Within r²SCAN+rVV10, CsSr4N8 [Fmmm] is found to have a D_calc of 4.05 g/cm^3, an energy above the convex hull of competing phases of 50 meV atom⁻¹, a cohesion energy of 4.23 eV atom⁻¹ and a DOS(EF) of 0.16 per eV per atom.
Within HSE06 hybrid DFT, Ag3ZrBr8 [R-3m] is found to have a computed band gap of 0.00 eV.
FeTiTaO6 [P42nm] was studied in r²SCAN+U, where its nearest-neighbour bond length d(Ti–O) equals 1.96 Å, its nearest-neighbour bond length d(Ta–O) equals 1.97 Å and its nearest-neighbour bond length d(Fe–O) equals 2.01 Å.
Within r2SCAN meta-GGA, the TiV3 (001) surface [Cmcm] (8.4 Å thick film) is found to have an electron work function of 4.55 eV.
Within r²SCAN with hybrid band edges, an a-Ga0.6Ti0.4O1.46N0.16/4H-SiC stack (remark: a learned potential made the glass; this method failed a lab check: barrier for electrons) is found to have an electron injection barrier of -0.132 eV.
Pt3Au [P-6m2] was studied in r2SCAN meta-GGA, where its phonon-limited in-plane resistivity ρab at 300 K equals 13.73 μΩ·cm, its phonon-limited electrical resistivity ρc at 300 K equals 26.48 μΩ·cm, its λep equals 0.603 and its electron mean free path at 300 K equals 5.015 nm.
Within r²SCAN+rVV10, Cd2Br3Cl [Pm] is found to have a conduction-band mass along the layers of 0.31 m_e, an electron effective mass for density of states calculations of 0.31 m_e, an effective DOS Nc (T = 300 K) of 4.3e+18 cm^-3, an E_CB2 − E_CB1 of 0.57 eV, an effective mass of holes of 1.9 m_e and a hole eff. mass (in-plane) of 2.9 m_e.
HgZn2In2Cl6 [P-1] was studied in r²SCAN+rVV10, where its magnitude of the In quadrupole coupling constant equals 91.1 MHz and its highest ν_NQR(In) equals 14.3 MHz.